Computed values

Task: estimate the r2SCAN meta-GGA result for tetragonal ordered Ba0.5Ca0.5ZrO3 in P4/mmm.
Answer: density ρ 5.255 g/cm³, average distance from each atom to its closest neighbor 2.250 Å, unit-cell parameter a 5.887 Å, c-axis length 4.157 Å and ⟨d_NN⟩ (Zr site, 6-fold coordination) 2.080 Å

Q: What does a learned potential give for amorphous Ge32Sb11Te30.2Se26.8?
A: The density ρ is 5.109 g/cm³, the atomic number density ρ_0 is 31.935 atoms/nm³ and the ⟨r⟩ is 2.882.

Q: What does r²SCAN+U give for tetragonal NiNb2O6 in P42/mnm?
A: The density ρ is 5.55 g/cm³ and the energy above the convex hull of competing phases is 30 meV per atom.

Q: What does r²SCAN+rVV10 give for melt-quenched amorphous Ge21As26Te43Se10 (remark: a learned potential made the glass)?
A: The density ρ is 5.17 g/cm³.

Q: What does r²SCAN+U give for monoclinic LiNiO2 in C2/m?
A: The density ρ is 4.94 g/cm³, the energy above the convex hull of competing phases is 37 meV per atom and the D(E_F) is 0.08 per eV per atom.
Experiment gives LiNiO2 (layered, R-3m) a density of 4.7 g/cm³.

Q: What does r²SCAN+rVV10 give for triclinic RbAg3Te2 in P-1?
A: The density ρ is 6.55 g/cm³ and the cohesive energy E_c is 3.01 eV/atom.

Task: estimate the r²SCAN+rVV10 result for tetragonal Ba2PdTiO5 in P4/mmm.
Answer: density ρ 6.70 g/cm³, energy above the convex hull of competing phases -3 meV per atom and cohesive energy E_c 5.90 eV/atom

Q: What does r2SCAN meta-GGA give for tetragonal MgTi in P4/nmm?
A: The density ρ is 3.06 g/cm³, the energy above the convex hull of competing phases is 57 meV per atom, the cohesive energy E_c is 3.14 eV/atom and the D(E_F) is 0.50 per eV per atom.

Task: estimate the r2SCAN meta-GGA result for tetragonal Ba2Zn2OSe2F2 in I4/mmm.
Answer: density ρ 5.911 g/cm³, average distance from each atom to its closest neighbor 2.479 Å, unit-cell parameter a 4.201 Å, c-axis length 19.66 Å and ⟨d_NN⟩ (Zn site, 2-fold coordination) 2.100 Å

Task: estimate the r²SCAN+D4 result for Pt3As2Se9 in P31m.
Answer: density ρ 6.70 g/cm³

Task: estimate the r2SCAN meta-GGA result for NaBiS2 in R-3m.
Answer: density ρ 4.032 g/cm³, average distance from each atom to its closest neighbor 2.637 Å, unit-cell parameter a 4.150 Å, c-axis length 24.53 Å and ⟨d_NN⟩ (Na site, 2-fold coordination) 2.570 Å

Task: estimate the r2SCAN meta-GGA result for trigonal Ra4Ir2O9 in P-3m1.
Answer: density ρ 9.46 g/cm³, energy above the convex hull of competing phases 30 meV per atom and cohesive energy E_c 5.02 eV/atom